Simulation summary

DFT-r2SCAN run on Au3LaO6 [P-3m1] finished: magnetic moment = 0.00 μB per formula unit